First-principles data

calcium titanium oxide (Ca$_{2}$Ti$_{3}$O$_{8}$) [P6$_{3}$mc, no. 186]
functional: DFT-r2SCAN
switching barrier upper bound: 339 meV/atom
polar well depth upper bound: 88.0 meV/atom
ideal switching field upper bound: 810 MV/cm
non-polar reference's energy above the crystal: 88.0 meV/atom

lanthanum bismuth oxide (La$_{10}$Bi$_{8}$O$_{27}$) [P1, no. 1]
functional: DFT-r2SCAN
switching barrier upper bound: 31.3 meV/atom
polar well depth upper bound: 27.3 meV/atom
ideal switching field upper bound: 64.0 MV/cm
non-polar reference's energy above the crystal: 27.3 meV/atom